Calculated properties

| Crystal | Space group | Case | Functional | Sommerfeld coefficient [mJ/(mol K²)] |
|---|---|---|---|---|
| tetragonal Ni-Cu compound Ni4Cu3 | I4/mmm, tetragonal | +1.5% biaxial strain parallel to (001), zero out-of-plane strain | PBEsol+DMFT | 68.908 |